Computed values

Q: What does r2SCAN with independent particles and HSE06's gap give for CaAuO2 (Cmce)?
A: The spread of the onset of absorption between polarisations is 0.15 eV, the electronic permittivity by independent particles is 6.31, the limiting solar efficiency of a film 30 nm thick is 6.1 % and the absorption coefficient at 589 nm is 0.00 per μm.